DFT results

Formula & Space group & Method & Result \\
\hline
monoclinic Sr$_{2}$ZnNpO$_{6}$ & #12 & r2SCAN meta-GGA & Np-projected spin moment magnitude from a calculation with spin-orbit coupling 0.94 Bohr magnetons \\
orthorhombic RbAgPu$_{2}$Se$_{4}$ & #63 & r²SCAN+rVV10 & Pu-projected spin moment magnitude from a calculation with spin-orbit coupling 4.67 Bohr magnetons; total spin moment M$_{spin}$ with spin–orbit coupling (SOC) 9.73 μB per formula unit \\